First-principles data

At the r2SCAN level, Sr3Ca(O2)4 in P4/mmm shows a net magnetic moment of 0.0 μB per atom.

At the r2SCAN+U level, MnTiV2O6 in P1, No. 1 shows a bulk modulus of 199 GPa.